## ordered AuIn1.5Ga0.5 (space group P-4m2)
r²SCAN results
unscreened plasma frequency: 7.22 eV
rms electron group velocity at EF: 12.4 ×10⁵ m/s
resistivity–mean free path product (ρλ): 12.3 ×10⁻¹⁶ Ω m²
smallest intraband plasma frequency: 7.19 eV
largest principal plasma frequency: 7.24 eV
ρ0λ along the best axis: 12.1 ×10⁻¹⁶ Ω m²

## Pd(SO4)2 (space group C2/m), at 600 K
r2SCAN+rVV10 results
phonon frequency below which 50% of the heat is carried for a grain size of 100 nm: 81 cm-1

## Cu, +1.5% (110) biaxial strain, out-of-plane dimension fixed
HSE06 results
average DOS within approximately ±0.2 eV of the Fermi level: 0.227 states/eV per atom
average electron speed at the Fermi level: 14.46 10⁵ m/s

## Cu1 O9 P2 Zn3 (space group C2/m)
r2SCAN and HSE06 results
optical permittivity ε_opt: 3.15
real part of the refractive index: 1.77
optical anisotropy Δn: 0.042
normal-incidence reflectance below the band gap: 0.078
high-frequency polarizability α∞: 16.5 Å³ per formula unit
highest longitudinal-optic (LO) polar mode frequency: 1211 cm-1

## C2 Ho1 W1 (space group Pnma)
r²SCAN results
elastic tensor component C44: 127 GPa
elastic tensor component C55: 143 GPa
elastic tensor component C66: 131 GPa

## Al1 B4 Be1 (space group P6/mmm)
r²SCAN results
formation energy from the elements: 0.01 eV per atom

## Au1 In1 Pd4 (space group C2/m), (100) facet, t_film = 8.4 Å
GGA-PBEsol results
surface energy: 1.77 J/m²

## Al2 O9 Y4 (space group P21/c), (011) facet, a half-occupied layer of O termination above a half-occupied layer of O and Al
r²SCAN results
out-of-plane displacement of outer oxygen atoms (positive away from the slab centre): -0.14 Å

## Ba1 Cu2 Ga1 (space group R-3m)
r²SCAN results
dNN(Cu–Ga): 2.49 Å
dNN(Ba–Cu): 3.15 Å

## SrMnCdP (space group P4/nmm)
r²SCAN results
average DOS within approximately ±0.2 eV of the Fermi level: 0.587 states/eV per atom
spin polarization near EF: -11.65 %
max. atomic spin moment ms: 3.877 Bohr magnetons

## Al3 La1 O7 Sr1 (space group Cmm2)
an estimate of Ce³⁺'s light (r2SCAN+U ΔSCF and a learned potential's force constants) results
predicted Stokes shift ΔS of the Ce³⁺ activator: 0.24 eV
estimated FWHM of each of the two Ce³⁺ emission bands at 300 K: 204 meV

## Au1 In1 Ni1 (space group Imma), +1.6% strain along [010], no Poisson relaxation
MS-B86bl results
average DOS within approximately ±0.2 eV of the Fermi level: 0.448 states/eV per atom

## Hf3 N1 Zn1 (space group Cmcm)
r²SCAN results
K0: 162 GPa

## CaIn2SnO6 (space group R3)
r2SCAN shifted to the HSE06 gap results
n∞: 1.94
optical permittivity ε_opt: 3.77
refractive index n (λ = 589 nm): 1.99
zero-frequency electronic birefringence Δn(0): 0.037
birefringence at a wavelength of 589 nm: 0.038
V-number: 27

## SrAuIn4 (space group Pmma)
r²SCAN results
number of electrons in occupied 5d states per Au atom: 9.6
barycentre of the filled part of the Au 5d band referenced to the Fermi energy: -5.16 eV
number of electrons in occupied 5s states per In atom: 1.3
barycentre of the filled part of the In 5s band referenced to the Fermi energy: -5.27 eV
number of electrons in occupied 5p states per In atom: 2.1
barycentre of the filled part of the In 5p band referenced to the Fermi energy: -3.16 eV

## TaNb2W2Mo4 (space group C2/m)
r²SCAN results
ρ × λ (worst axis): 9.14 ×10⁻¹⁶ Ω m²

## MgMn4Ta4Nb4O24 (space group P2)
r2SCAN+U results
cell volume per atom: 11.8 A^3/atom

## La2 Rh2 Zn15 (space group R-3m)
r²SCAN results
total magnetic moment per atom: 0.00 μB/atom

## In1 Na2 O4 Tl1 (space group P2/m)
r²SCAN results
dNN(In–O): 2.21 Å
dNN(Tl–O): 2.29 Å
dNN(Na–O): 2.41 Å

## Li2 S6 Sc2 Si1 (space group Cc)
GGA-PBEsol results
Debye temperature from elastic constants: 278.2 K

## As1 In1
r2SCAN + spin-orbit coupling results
remark: The undoped crystal's own electrons and holes change the coefficient by 10 μV/K or more up to 10¹⁹ per cm³ at 300 K, up to 10¹⁹ at 600 K and up to 10²⁰ at 900 K, and the second set's often at heavier doping and lower temperature too. Those values, of which some even have their sign reversed, hang on the gap, and on giving electrons and holes the same relaxation time. r2SCAN usually makes a gap too narrow. HSE06 gives these bands a gap of 0.32 eV
undoped conductivity σ divided by scattering time τ at 300 K: 0.24 ×10¹⁸ per Ω m s
undoped conductivity σ divided by scattering time τ at 600 K: 0.79 ×10¹⁸ per Ω m s
undoped conductivity σ divided by scattering time τ at 900 K: 1.6 ×10¹⁸ per Ω m s

## BiAlTeO6 (space group P312)
r2SCAN shifted to the HSE06 gap results
n∞: 2.06
optical permittivity ε_opt: 4.22
refractive index n (λ = 589 nm): 2.11
zero-frequency electronic birefringence Δn(0): 0.011
birefringence at a wavelength of 589 nm: 0.015
V-number: 26

## C15H10BrFO (space group P-1)
r2SCAN+rVV10 results
energy above hull (E_hull): 232 meV atom⁻¹
E_coh per atom: 5.25 eV per atom
ρ: 1.75 g/cm^3

## SrIr2Zn2B (space group P4/mmm)
r²SCAN results
magnitude of the Zn quadrupole coupling constant: 17.3 MHz
highest nuclear quadrupole resonance frequency of zinc: 5.19 MHz
main component Vzz of the EFG tensor at B: 2.15 ×10²¹ V/m²
boron electric field gradient (EFG) asymmetry parameter: 0.00
magnitude of the B quadrupole coupling constant: 2.11 MHz
highest nuclear quadrupole resonance frequency of boron: 1.06 MHz